## cubic Rh2ZrGa intermetallic in No. 225
r²SCAN results
energy above hull (E_hull): 40 meV/atom
crystal binding energy relative to isolated atoms: 5.76 eV/atom
density of states at the Fermi level: 0.79 per eV per atom
bare Sommerfeld coefficient: 7.48 mJ/(mol K²)
density ρ: 9.79 g/cm^3

## monoclinic yttrium scandium indium nitride (YSc2In2N5) in No. 12
r²SCAN results
lowest optical phonon frequency at Γ (imaginary shown as negative): 117.2 cm⁻¹
mean coefficient of linear thermal expansion at T = 300 K: 9.000 ppm/K
Grüneisen constant γ at 300 K: 1.907
constant-pressure heat capacity (Cp) at 300 K: 204.4 J/(mol K)
298.15 K entropy: 204.4 J/(mol K)

## BaPdInSn2, (100) film, about 10 Å thick (on the ordered crystal's own axes), with Cd for the outermost In
PBEsol+DMFT results
electronic specific-heat coefficient γ: 5.100 mJ/(mol K²)

## tetragonal Ti4RuCu3 intermetallic in No. 99
PBEsol+DMFT results
electronic specific-heat coefficient γ: 19.448 mJ/(mol K²)